DFT results

RuNb3S6 (P6322) was studied in r2SCAN meta-GGA, where its fractional change in magnetic moment per fractional change in volume equals 4.02 and its bulk modulus −V(∂P/∂V) equals 112 GPa.
YTi2Si2 (I4/mmm) was studied in r2SCAN meta-GGA, where its fractional change in magnetic moment per fractional change in volume equals 0.93 and its bulk modulus −V(∂P/∂V) equals 110 GPa.
Within r2SCAN meta-GGA, Mg6GaO8 (Fm-3m) is found to have a fractional change in magnetic moment per fractional change in volume of 0.17 and a bulk modulus −V(∂P/∂V) of 147 GPa.
Within r2SCAN meta-GGA, TiV2Ga3 (Cmmm) is found to have a fractional change in magnetic moment per fractional change in volume of 2.35 and a bulk modulus −V(∂P/∂V) of 121 GPa.
ScMn5Ga7 (Imm2) was studied in r2SCAN meta-GGA, where its fractional change in magnetic moment per fractional change in volume equals 1.33 and its bulk modulus −V(∂P/∂V) equals 75.9 GPa.
La4P2Se (R-3m) was studied in r2SCAN+rVV10, where its fractional change in magnetic moment per fractional change in volume equals 0.33 and its bulk modulus −V(∂P/∂V) equals 56.0 GPa.
GdAg2Si2 (I4/mmm) was studied in r2SCAN meta-GGA, where its fractional change in magnetic moment per fractional change in volume equals 0.01 and its bulk modulus −V(∂P/∂V) equals 104 GPa.
GdAgGe (P-62m) was studied in r2SCAN meta-GGA, where its fractional change in magnetic moment per fractional change in volume equals 0.01 and its bulk modulus −V(∂P/∂V) equals 87.3 GPa.